First-principles data

When Sc2Rh5CuB2 [P4/mbm] is calculated with r²SCAN, the 450 nm reflectance is 51 %, the 550 nm reflectance is 52 %, the 633 nm reflectance is 55 % and the 650 nm reflectance is 55 %.
We ran r²SCAN on HfZrNb2 [Cmm2] and found that its 450 nm reflectance is 47 %, its 550 nm reflectance is 52 %, its 633 nm reflectance is 65 % and its 650 nm reflectance is 67 %.